{"compound": "Y6AsTe2Se3", "space_group": "C2/m", "method": "r2SCAN+rVV10", "plasma energy [eV]": 2.92, "root-mean-square Fermi velocity [×10⁵ m/s]": 4.63, "interconnect figure of merit ρλ [×10⁻¹⁶ Ω m²]": 28.5, "minimum plasma frequency [eV]": 2.84, "largest intraband plasma frequency [eV]": 2.99, "product of resistivity and electron mean free path along the most favourable axis [×10⁻¹⁶ Ω m²]": 27.3}
{"compound": "monoclinic Na3Ag(CO3)2", "space_group": "C2/m, no. 12", "method": "DFT-r2SCAN", "energy above hull (E_hull) [meV per atom]": 49, "cohesive energy Ec [eV atom⁻¹]": 4.77, "ρ_calc [g/cm³]": 3.50}